{"compound": "Sb3Se4", "space_group": "C2/m", "system": "121Sb Mössbauer spectrum", "method": "r²SCAN+rVV10", "mean isomer shift δ with respect to InSb [mm/s]": -6.65}
{"compound": "CeNi2Sb2", "space_group": "P4/nmm", "system": "121Sb Mössbauer spectrum", "method": "DFT (r2SCAN)", "mean isomer shift δ with respect to InSb [mm/s]": 1.35}
{"compound": "moëloite (Pb6Sb6S17)", "system": "121Sb Mössbauer spectroscopy", "method": "DFT (r2SCAN)", "mean isomer shift δ with respect to InSb [mm/s]": -5.28}
{"compound": "Sb2OSe2", "space_group": "Cmc21", "system": "121Sb Mössbauer spectroscopy", "method": "DFT (r2SCAN)", "mean isomer shift δ with respect to InSb [mm/s]": -7.03}
{"compound": "Sr2Ir4InSb3", "space_group": "P-4m2", "system": "121Sb Mössbauer spectroscopy", "method": "DFT (r2SCAN)", "mean isomer shift δ with respect to InSb [mm/s]": 2.26}
{"compound": "Ti2CoRhSb2", "space_group": "Pm", "system": "121Sb Mössbauer spectroscopy", "method": "DFT (r2SCAN)", "mean isomer shift δ with respect to InSb [mm/s]": 2.80}
{"compound": "Sr3Sb2O", "space_group": "Pbam", "system": "121Sb Mössbauer spectroscopy", "method": "r²SCAN+rVV10", "mean isomer shift δ with respect to InSb [mm/s]": 0.93}
{"compound": "ScRh3Sb2", "space_group": "C2/m", "system": "121Sb Mössbauer spectroscopy", "method": "DFT (r2SCAN)", "mean isomer shift δ with respect to InSb [mm/s]": 2.29}
{"compound": "Ca2PdPt3Sb4", "space_group": "P-4m2", "system": "121Sb Mössbauer spectroscopy", "method": "DFT (r2SCAN)", "mean isomer shift δ with respect to InSb [mm/s]": 0.56}